DFT results

* thallium(III) fluoride (TlF3) (No. 204): DFT (r2SCAN) number of 6s electrons per thallium atom in filled states 0.6, Tl 6s-band center vs. VBM (occupied states) -4.64 eV, number of 6p electrons per thallium atom in filled states 0.5, Tl 6p-band center vs. VBM (occupied states) -2.32 eV, number of 2p electrons per fluorine atom in filled states 5.6, F 2p-band center vs. VBM (occupied states) -1.48 eV
* Sr3B2S6 (No. 15): r2SCAN+rVV10 bulk modulus B0 42 GPa
* La2Zn4Ga3Ge (No. 115): DFT (r2SCAN) worst-axis resistivity scaling figure of merit ρ0 × λ 27.4 ×10⁻¹⁶ Ω m²
* ZrAg2In (No. 10): hybrid DFT (HSE06) calculated E_gap 0.0 eV
* CdSbS2Cl (No. 62), O replacing Cl, growth conditions most conducive to defect formation: r2SCAN with HSE06 band edges (remark: further charges may be stable) formation energy at the VBM for charge state +3 0.38 eV, formation energy at the VBM for charge state +2 1.16 eV, formation energy at the VBM for charge state -1 2.48 eV
* Ba2ZnO3 (No. 71), fixed Sr2ZnO3 cell: DFT (r2SCAN) calculated minimum direct energy gap 0.722 eV
* diamond (carbon), P substitutional paired with an O substitutional: DFT (r2SCAN) E_bind for O(C)⁺ + P(C)⁺ → (O(C)–P(C))²⁺ (energy cost of separating the pair) -0.27 eV, E_bind for O(C)⁰ + P(C)⁺ → (O(C)–P(C))⁺ (energy cost of separating the pair) 0.95 eV, E_bind for O(C)⁻ + P(C)⁺ → (O(C)–P(C))⁰ (energy cost of separating the pair) 2.98 eV, E_bind for O(C)⁻ + P(C)⁰ → (O(C)–P(C))⁻ (energy cost of separating the pair) 4.90 eV
* LaIr2As2 (No. 129): DFT (r2SCAN) (remark: metallic, and in good metals electrons carry most of the heat) electronic thermal conductivity from the Wiedemann–Franz law at 300 K 14 W/m·K, K/G 2.47, longitudinal sound velocity 4.59 km/s, shear sound velocity 2.35 km/s, vm 2.64 km/s, Debye temperature 296 K, minimum lattice thermal conductivity κ_min 0.73 W/m·K
* PbLaNiNbO6 (No. 2): a learned potential, harmonic, on a structure that the potential relaxed and DFT didn't lowest Γ-point optical phonon frequency from a machine-learned potential (negative if imaginary) 16 1/cm, ML-potential frequency of the top Gamma-point phonon excluding the LO shift 771 1/cm, minimum phonon frequency over cell-doubling q-points with a machine-learned interatomic potential (negative values denote imaginary frequencies) 22 1/cm, frequency of the most unstable phonon mode with a machine-learned interatomic potential (negative, or 0 if all modes are stable) 0 1/cm, highest phonon wavenumber calculated with a machine-learning force field 774 1/cm, first moment of the normalised phonon DOS from a machine-learned potential 302 1/cm
* cadmium telluride (CdTe): sX-LDA calculated E_gap 1.2 eV [measured: band gap 1.45 eV (cubic)]
* Rb2KEuI6 (C2/m): r2SCAN+rVV10 calculated Eg (with SOC) 0.00 eV
* Sr2InNbO6 (No. 14), Mg replacing In: r2SCAN with HSE06 band edges (remark: further charges may be stable) ZPL (e⁻ capture at q = 0) 4.36 eV, structural relaxation energy after a defect of charge 0 captures an electron 1.24 eV, mean energy of the phonons coupled to electron capture by a center of charge 0 51 meV, lower bound to the Huang-Rhys S factor for electron capture at a centre in charge state 0 24.5, classical barrier for electron capture by multiphonon emission at a center of charge 0 1.95 eV, peak emission energy Eem for electron capture at charge 0 (if radiative) 3.12 eV
* Mg4Ga3 (No. 176): DFT (r2SCAN) average volume of magnesium atoms by Bader partitioning 8.6 Å3, average volume of gallium atoms by Bader partitioning 33.8 Å3
* RhCu7 (No. 225): DFT (r2SCAN) Re εr at 633 nm wavelength -15, imaginary part of the relative permittivity at 633 nm 23
* Cs3PrHo2S6 (No. 12): r2SCAN+rVV10 shifted to the HSE06 gap (remark: 4f levels left out) threshold energy for direct absorption of 1 per micrometer 3.51 eV, calculated blueshift of the absorption onset from the bandgap 0.51 eV, threshold energy for direct absorption of 10 per micrometer 3.67 eV, linear absorption coefficient (direct transitions, 589 nm) 0.00 per μm, ideal solar cell efficiency for a 0.5 μm thick absorber with direct absorption only 1.2 %
* La2Mg4FeCu (No. 38): DFT (r2SCAN) rigidity modulus 24.4 GPa, elastic modulus 62.2 GPa, Poisson ratio (ν) 0.27, mass per unit volume 4.36 g/cm3, bulk modulus under hydrostatic loading 45.9 GPa, universal anisotropy 1.5
* La6AuIn (I4/mmm): DFT (r2SCAN) C11 63.4 GPa, C12 25.1 GPa, C13 31.1 GPa, C33 49.3 GPa, C44 19.8 GPa, C66 15.2 GPa
* Mg2Hf2Sc (No. 139): MS2 density of electronic states g(E) within roughly 0.2 eV on either side of the Fermi level 0.904 states/eV per atom
* Sr5Pd2Au (No. 140): DFT (r2SCAN) ⟨q_Bader⟩(Sr) 1.18 e, ⟨q_Bader⟩(Pd) -1.77 e, ⟨q_Bader⟩(Au) -2.24 e
* hafnium oxide (HfO2) (No. 29), Hf vacancy defect, growth conditions most conducive to defect formation: r2SCAN with HSE06 band edges formation energy at the VBM for charge state -4 13.77 eV
* Rb5(HF2)F4·2H2O (No. 56): DFT (r2SCAN) distance to the convex hull 0.0 meV atom⁻¹, cohesive energy per atom 3.64 eV atom⁻¹, mass per unit volume 3.42 g/cm3
* Sr2TaO4 (No. 139): hybrid DFT (HSE06) largest sphere-integrated Ta moment magnitude 0.20 Bohr magnetons
* RbZnAlAs2 (Cmme): r2SCAN+rVV10 conduction-band effective mass 0.34 mₑ
* Bi2MgO4 (No. 12), O vacancy defect, site multiplicity 4, Wyckoff letter i, coordinates 0.38, 0, 0.55: DD-RSH-CAM (remark: further charges may be stable) (2+/0) CTL above the VBM 3.10 eV, (2+/0) CTL below the CBM 0.96 eV